Calculated properties

When NbIr4Al in F-43m is calculated with PET-OMat-S (machine-learned potential), the volume is 16.2 Å3/atom.

We ran DFT (LDA) on potassium calcium bismuth arsenide (K2Ca2BiAs) in P4mm, tetragonal (-0.75% equibiaxial strain in (001)) and found that its volume is 34.2 Å3/atom.

We ran DFT-r2SCAN on the K-Ga-Sn compound K5GaSn2 in P2_1/m, monoclinic and found that its volume is 42.4 Å3/atom.

When rubidium nickel protactinium telluride (RbNiPaTe3) in P2_1/m, monoclinic is calculated with r²SCAN+rVV10, the volume is 32.9 Å3/atom.

We ran r²SCAN+rVV10 on radium magnesium chloride (Ra2MgCl6) in P2_1/c, monoclinic and found that its volume is 26.8 Å3/atom.

When the Fe-Pt-Ag compound Fe2Pt8Ag in C2/m, monoclinic is calculated with DFT-r2SCAN, the volume is 15.0 Å3/atom.

We ran r²SCAN+rVV10 on BiBa2GeS5 in Cmc2_1, orthorhombic and found that its volume is 26.8 Å3/atom.

We ran r²SCAN+SOC on the Cu-Au-Sn compound CuAuSn in I4/mmm, tetragonal (+2% equibiaxial strain in (001)) and found that its volume is 18.3 Å3/atom.

We ran DFT-r2SCAN on ordered Sc3In1.5Al0.5 in P2_1/m, monoclinic and found that its volume is 22.2 Å3/atom.

When the Mn-Co-Ir-Pt compound Mn2CoIrPt4 in P4/mmm, tetragonal (superlattice with a 2 + 2 repeat) is calculated with DFT-r2SCAN (remark: not the ground state; doubtful), the volume is 14.4 Å3/atom.

We ran DFT-r2SCAN on the Ba-Rh-Ga compound BaRhGa3 in Imma, orthorhombic and found that its volume is 22.1 Å3/atom.

We ran r²SCAN+rVV10 on SrSn4Te6 in P1 and found that its volume is 34.8 Å3/atom.